DFT results

## Al$_3$Mn in P4$_2$/mnm, no. 136
r2SCAN meta-GGA results
P-wave velocity V$_P$: 7.31 km/s
transverse wave speed c$_T$: 4.49 km/s
average sound velocity: 4.95 km/s
Debye temperature (Θ$_D$): 582 K
minimum lattice contribution to the thermal conductivity: 1.4 W/m·K